Computed values

* LuSe2 (P4/nmm): PET-OMat-S (machine-learned potential) volume of the conventional unit cell 131.5 Å³, number of formula units Z 2
* BiLi6H2I (P63/mmc): r2SCAN+rVV10 volume of the conventional unit cell 312.4 Å³, number of atoms in the cell 20
* SnTiZn2O6 (R3): WC volume of the conventional unit cell (hexagonal axes, Z = 3) 325.6 Å³
* L10 PtFe (P4/mmm): r2SCAN volume of the conventional unit cell 27.80 Å³, number of atoms in the cell 2, volume per atom 13.90 Å³
* HgCd3S4 (P-43m): Stillinger-Weber (force field) volume of the conventional unit cell (8 atoms) 199.3 Å³
* Be2CO4 (I-42d): r2SCAN volume of the conventional unit cell (28 atoms) 192.9 Å³
* Zn2HgMgS4 (R3m): PET-OMat-S (machine-learned potential) volume of the conventional unit cell (hexagonal axes) 540.4 Å³, number of formula units Z 3
* LaCuS2 (P-421m): optB88-vdW volume of the conventional unit cell 189.7 Å³, number of atoms in the cell 8